{"compound": "Pr3Ga3Ge2O10S3", "space_group": "P-62c", "method": "DFT-PBEsol", "formation energy from the elements [eV atom⁻¹]": -2.17}
{"compound": "anatase HfO2", "method": "PBE0", "formation energy from the elements [eV atom⁻¹]": -3.64, "measured": "HfO2 (monoclinic, P21/c): formation enthalpy = -1140 kJ/mol (298 K)"}
{"compound": "BiMnO(PO4)", "space_group": "P21/c", "method": "r2SCAN+U", "formation energy from the elements [eV atom⁻¹]": -2.18}
{"compound": "Bi3RhO7", "space_group": "C2221", "method": "DFT-r2SCAN", "formation energy from the elements [eV atom⁻¹]": -1.12}
{"compound": "Co4ZnGa3", "space_group": "P4/mmm", "method": "DFT-PBEsol", "formation energy from the elements [eV atom⁻¹]": -0.28}
{"compound": "C12H10Br6CuN2O2", "space_group": "P21/c", "method": "r2SCAN+rVV10", "formation energy from the elements [eV atom⁻¹]": -0.13}
{"compound": "ZrPtZn", "space_group": "Pnma", "method": "DFT-r2SCAN", "formation energy from the elements [eV atom⁻¹]": -0.88}
{"compound": "PtAuCl4", "space_group": "P-1", "method": "r2SCAN+rVV10", "formation energy from the elements [eV atom⁻¹]": -0.46}
{"compound": "Zn2SnSeSCl4", "space_group": "Pcca", "method": "r2SCAN+rVV10", "formation energy from the elements [eV atom⁻¹]": -1.07}
{"compound": "Li3HTe", "space_group": "Pm-3m", "method": "DFT-r2SCAN", "formation energy from the elements [eV atom⁻¹]": -0.88}
{"compound": "novgorodovaite (Ca2(C2O4)Cl2·2H2O)", "method": "DFT-r2SCAN", "formation energy from the elements [eV atom⁻¹]": -1.80}
{"compound": "NbTe2", "space_group": "Fmm2", "method": "r2SCAN+rVV10", "formation energy from the elements [eV atom⁻¹]": -0.54}
{"compound": "LaAu", "space_group": "Cmcm", "method": "DFT-r2SCAN", "formation energy from the elements [eV atom⁻¹]": -0.90}
{"compound": "Ca3W2N6", "space_group": "I4/mmm", "method": "DFT-r2SCAN", "formation energy from the elements [eV atom⁻¹]": -1.10}
{"compound": "Ba0.1Ca0.9MoO4", "space_group": "I41/a", "system": "random alloy", "method": "DFT-r2SCAN", "formation energy from the elements [eV atom⁻¹]": -2.75}
{"compound": "Ti6CoZn", "space_group": "I4/mmm", "method": "DFT-r2SCAN", "formation energy from the elements [eV atom⁻¹]": -0.11}
{"compound": "LiHfRhGe", "space_group": "F-43m", "method": "WC", "formation energy from the elements [eV atom⁻¹]": -0.74}
{"compound": "In2SSe2", "space_group": "R3m", "method": "DFT (LDA)", "remark": "doubtful: it includes the strain energy of another functional's geometry", "formation energy from the elements [eV atom⁻¹]": -0.58}
{"compound": "Mn4Co5Al", "space_group": "P4/mmm", "method": "DFT-r2SCAN", "formation energy from the elements [eV atom⁻¹]": -0.19}
{"compound": "In2SnGeTe4", "space_group": "P1", "method": "MACE-MPA-0 (machine-learned potential)", "formation energy from the elements [eV atom⁻¹]": -0.26}
{"compound": "Na4Mn3TaS8", "space_group": "R-3m", "method": "DFT-r2SCAN", "formation energy from the elements [eV atom⁻¹]": -1.22}
{"compound": "TaNb2Ni2Al7", "space_group": "Cm", "method": "DFT-PBEsol", "formation energy from the elements [eV atom⁻¹]": -0.28}
{"compound": "SrPd3Rh4O12", "space_group": "Im-3", "method": "DFT-r2SCAN", "formation energy from the elements [eV atom⁻¹]": -1.05}
{"compound": "USb", "space_group": "Fm-3m", "method": "DFT-HSE06", "formation energy from the elements [eV atom⁻¹]": -1.03, "measured": "formation enthalpy = -139 kJ/mol (298.15 K, direct reaction calorimetry)"}
{"compound": "HfSi6CGe6", "space_group": "Cm", "method": "DFT-r2SCAN", "formation energy from the elements [eV atom⁻¹]": 0.21}
{"compound": "TiCuNi4", "space_group": "R3m", "method": "DFT-PBEsol", "formation energy from the elements [eV atom⁻¹]": -0.20}
{"compound": "La6RuTe5", "space_group": "C2/m", "method": "r2SCAN+rVV10", "formation energy from the elements [eV atom⁻¹]": -1.59}
{"compound": "Ga2TeSe", "system": "sheet", "method": "r2SCAN+D3(BJ)", "formation energy from the elements [eV atom⁻¹]": -0.46}
{"compound": "CaAcAgTe3", "space_group": "P21/m", "method": "r2SCAN+rVV10", "formation energy from the elements [eV atom⁻¹]": -1.47}
{"compound": "MgCd3SSe3", "space_group": "R3m", "method": "DFT-HSE06", "formation energy from the elements [eV atom⁻¹]": -0.93}
{"compound": "CuH", "space_group": "P63mc", "method": "PBE0", "formation energy from the elements [eV atom⁻¹]": 0.04, "measured": "formation enthalpy = 5.1 kcal/mol (298 K)"}
{"compound": "LiLuOSe", "space_group": "P4/nmm", "method": "DFT-r2SCAN", "formation energy from the elements [eV atom⁻¹]": -2.58}